First-principles data

Within r²SCAN, tribarium silicate [I4/mcm] is found to have a unit cell volume of 600.2 Å³, a number of atoms in the cell of 36 and a volume per atom of 16.67 Å³.